First-principles data

1. Fm-3m Ag(111)/I4<sub>1</sub>/a CaWO<sub>4</sub>(101) interface: r²SCAN+rVV10 (remark: this method failed a lab check: work of separation) work of separation 0.571 J/m²
2. TiSn<sub>2</sub>S<sub>6</sub> [P-31m, No. 162]: rev-vdW-DF2 density of states within about 0.2 eV of the Fermi level 0.167 states/eV per atom
3. WAlGe [I4mm, No. 107]: DFT (r2SCAN) states at the Fermi level 0.45 per eV per atom
4. TiP<sub>2</sub>O<sub>6</sub>F<sub>2</sub> [P-3, No. 147], evaluated at temperature T = 300 K: r²SCAN+rVV10 frequency below which heat is carried in 100 nm grains (50%) 83 cm-1, frequency below which heat is carried in 100 nm grains (90%) 389 cm-1
5. amorphous Hf2Si2O5N2, Pt on Si's site, mean over sites: hybrid DFT (HSE06) (remark: this method failed its lab check in oxides; a learned potential made the glass) transition level above valence band (+1/0) 1.28 eV, transition level below conduction band (+1/0) 3.11 eV, transition level above valence band (0/-1) 1.81 eV, transition level below conduction band (0/-1) 2.57 eV, transition level above valence band (-1/-2) 2.13 eV, transition level below conduction band (-1/-2) 2.25 eV
6. Fm-3m Al(111)/P-3m1 SnSe<sub>2</sub>(0001) interface: r²SCAN+rVV10 shortest distance across 2.38 Å, interface dipole -1.40 eV
7. Mg<sub>2</sub>SnO<sub>4</sub> [Cmc2<sub>1</sub>, No. 36]: DFT (PBEsol) formation energy -2.31 eV/atom
8. W<sub>3</sub>MoTe<sub>2</sub>Se<sub>6</sub> [P-6m2, No. 187]: r²SCAN+rVV10 and r²SCAN (remark: signs depend on the cell's orientation) piezoelectric strain coefficient (d22) -0.6 pC/N